CrCo5Al6 [Cmmm] by DFT (r2SCAN) → Cr local moment 2.80 Bohr magnetons
SrAgScTe₃ [Cmcm] by r2SCAN+rVV10 → principal EFG component Vzz at the Ag site 2.05 ×10²¹ V/m², electric field gradient asymmetry η at the silver nucleus 0.30, principal EFG component Vzz at the Sr site -1.60 ×10²¹ V/m², electric field gradient asymmetry η at the strontium nucleus 0.34, absolute value of eQV_zz/h at the strontium nucleus 11.8 MHz, highest pure quadrupole resonance frequency of strontium 1.94 MHz